Simulation summary

compound	symmetry	method	result
(C₂H₃N₃)₂(I₂)	P-1	r2SCAN+D4	unit cell volume (Z = 1) 255.4 Å³
ilmenite cadmium metastannate	-	DFT (r2SCAN)	unit cell volume (hexagonal axes, Z = 6) 390.1 Å³
Al₄CN₂O	I-42m	TM	cell volume V 172.2 Å³; number of atoms in the cell 16
MgHfN₂	I4₁/amd	DFT-PBEsol	unit-cell volume 176.8 Å³; number of atoms in the cell 16